Calculations on BaNb2O6 (P-31m) with DFT-r2SCAN yield a G of 35.5 GPa, an elastic modulus (E) of 94.6 GPa, a Poisson ratio (ν) of 0.33, a ρ of 4.95 g/cc, a bulk modulus under hydrostatic loading of 80.3 GPa and a universal anisotropic index of 2.3. Measurements on BaNb2O6 (phase not stated) find a density of 5.44 g/cm³.

With HSE12+SOC, we obtain for InGa3PSb3 (P3m1) (+1% uniaxial strain along [0001]) a calculated Eg^dir of 0.261 eV, a strain energy of 1.047 meV/atom and a uniaxial tensile stress (negative in compression) of 1.187 GPa.

Calculations on ordered Rb0.5Na1.5TlI3 (C2/m, no. 12) with r²SCAN+rVV10 yield a nearest-neighbour Na–I distance of 3.19 Å, a nearest-neighbour Tl–I distance of 3.46 Å and a nearest-neighbour Rb–I distance of 3.55 Å.

With DFT-r2SCAN, we obtain for Ba2Au7Sn (P-4m2) a worst-axis resistivity scaling figure of merit ρ0 × λ of 29.4 ×10⁻¹⁶ Ω m².